DFT results

Crystal  Symmetry  Case  Functional  Remark  Result  lab value
cubic Y2Pd2O7  Fd-3m  -  r²SCAN+rVV10  -  density 6.45 g/cm³; energy above competing phases -116 meV/atom; cohesive energy 5.62 eV/atom  -
amorphous Zr65Ti35 oxide  -  -  r²SCAN+rVV10  a learned potential made the glass  density 4.97 g/cm³  -
monoclinic Ca3PbTi4O12  Pm  -  r²SCAN  -  density 5.13 g/cm³; energy above competing phases 19 meV/atom; cohesive energy 6.30 eV/atom  -
rhombohedral NaTiPoTe  R-3m  -  PBEsol  -  density 6.311 g/cm³; mean distance to the nearest neighbour 2.920 Å; lattice constant a 3.988 Å; lattice constant c 46.71 Å; mean distance from the Ti site to its 6 nearest neighbours 2.841 Å  -
triclinic rubidium pyroselenite  P1  -  r²SCAN  -  density 3.55 g/cm³; energy above competing phases -11 meV/atom; cohesive energy 3.63 eV/atom  -
MnNiPtCu  F-43m  -  r²SCAN  -  density 11.9 g/cm³  -
monoclinic Nb3VB4  Cm  -  r²SCAN  -  density 7.124 g/cm³; mean distance to the nearest neighbour 2.104 Å; lattice constant a 6.486 Å; lattice constant b 6.233 Å; lattice constant c 4.595 Å; β of the conventional cell 110.7 °  -
CaLaMgTaO6  Pc  -  r²SCAN  -  density 6.48 g/cm³; energy above competing phases -22 meV/atom; cohesive energy 6.66 eV/atom  -
hexagonal CsHf3SnBi4  P6/mmm  -  r²SCAN  -  density 8.81 g/cm³; energy above competing phases 37 meV/atom; cohesive energy 3.89 eV/atom; states at Fermi level 0.50 per eV per atom  -
cubic ordered Sr0.875Ca0.125TiO3  Pm-3m  -  r²SCAN  -  density 4.97 g/cm³  -
monoclinic CsSc4S6  P21/m  -  r²SCAN  -  density 3.05 g/cm³; cohesive energy 5.28 eV/atom; states at Fermi level 0.289 per eV per atom  -
tetragonal SrNiIrGaGe  P4/nmm  -  r²SCAN  -  density 8.78 g/cm³; energy above competing phases 31 meV/atom; cohesive energy 4.62 eV/atom; states at Fermi level 0.50 per eV per atom  -
triclinic Be3GeTe5  P1  -  r²SCAN+rVV10  -  density 5.29 g/cm³; energy above competing phases 45 meV/atom; cohesive energy 3.42 eV/atom  -
monoclinic praseodymium titanate  -  -  HSE06  -  density 5.91 g/cm³; energy above competing phases -20 meV/atom  -
BaB3N3F2  P321  -  r²SCAN+rVV10  -  density 3.57 g/cm³; energy above competing phases 84 meV/atom; cohesive energy 6.38 eV/atom  -
Ca0.625Cr0.375O  Fm-3m  configurationally random alloy  r²SCAN  The cell didn't keep the structure that is given, since it was strained by 5%, so its values are those of a distorted form  density 3.98 g/cm³; volume above Vegard's law 2.7 %  -
orthorhombic ordered TiSn0.5Ge0.5O4  Cmmm  -  r²SCAN  -  density 5.419 g/cm³; mean distance to the nearest neighbour 1.934 Å; lattice constant a 6.500 Å; lattice constant b 6.527 Å; lattice constant c 5.996 Å; mean distance from the Ti site to its 6 nearest neighbours 1.965 Å  -
cubic Rb2LiRhF6  Fm-3m  -  HSE06  -  density 4.612 g/cm³; mean distance to the nearest neighbour 2.195 Å; lattice constant a 8.284 Å; mean distance from the Li site to its 6 nearest neighbours 2.151 Å  -
triclinic V6O5F19  P1  -  r²SCAN+U+rVV10  -  density 3.36 g/cm³  -
KNa2TlBr3Cl  Pm  -  HSE06  -  density 3.780 g/cm³; mean distance to the nearest neighbour 3.041 Å; lattice constant a 7.636 Å; lattice constant b 4.403 Å; lattice constant c 7.802 Å; β of the conventional cell 109.0 °  -
orthorhombic potassium metavanadate  Pbcm  -  r²SCAN+U  -  density 2.93 g/cm³; energy above competing phases -18 meV/atom  density = 2.848 g/cm³ (orthorhombic, calculated from measured cell, X-ray density)
tau-Ni20AlB14  -  -  r²SCAN  -  density 7.59 g/cm³; energy above competing phases 32 meV/atom; cohesive energy 5.52 eV/atom; states at Fermi level 0.62 per eV per atom  -
orthorhombic InGa5NPAs4  Pmm2  -  r²SCAN  -  density 5.351 g/cm³; mean distance to the nearest neighbour 2.270 Å; lattice constant a 3.914 Å; lattice constant b 11.65 Å; lattice constant c 5.498 Å; mean distance from the As site to its 4 nearest neighbours 2.470 Å  -
monoclinic CuPtTe4  P2/m  -  r²SCAN  -  density 8.48 g/cm³; energy above competing phases 37 meV/atom; cohesive energy 3.32 eV/atom; states at Fermi level 0.44 per eV per atom  -